Calculated properties

At the r2SCAN+rVV10 level, Zn2Si2P3Sb (space group C2) shows a unit cell volume of 329.6 Å³ and a number of formula units Z of 2. According to MACE-MPA-0 (machine-learned potential), InGaSeTe (space group C2) has a conventional cell volume of 499.2 Å³ and a number of formula units Z of 4. According to DFT (r2SCAN), Rb2LiScBr6 (space group Fm-3m) has a conventional cell volume of 1234 Å³ and a number of atoms in the cell of 40. According to hybrid DFT (HSE06), Ba3NbCuAs4 (space group P21/m) has a unit cell volume (18 atoms) of 553.7 Å³.